First-principles data

Within hybrid DFT (HSE06), the (100) surface of MgNiSi (P4/nmm) (5.8 Å film) (remark: doubtful: it includes the strain energy of another functional's geometry) is found to have a surface energy of 1.29 J m-2. Within r2SCAN+rVV10, Na2MgSnSe4 (C2) is found to have a hole effective mass along b of 0.61 m_0, a hole effective mass mh* at 3° from the (001) normal of 1.1 m_0 and a hole effective mass at 3° from the a axis of 2.2 m_0. Within PBE0, Cl on O's site next to F on O's site in alpha-Al2O3 (R-3c) is found to have a trap level Et − Ev (2+/0) of 7.19 eV and a trap level Et − Ev (0/2-) of 7.97 eV. Within DFT (r2SCAN), CaLa2S4 (calcium lanthanum sulfide) (I-42d) (at 600 K) is found to have a cutoff frequency for 50% of the phonon heat transport of 43 cm-1 and a cutoff frequency for 90% of the phonon heat transport of 133 cm-1.